Computed values

Li₂Si₂O₅ (Ccc2) by DFT (r2SCAN) → electron effective mass 0.56 m_0
CsPO₂F₂ (Pnma) by DFT (r2SCAN) → highest infrared-active longitudinal optical mode frequency 1360 cm^-1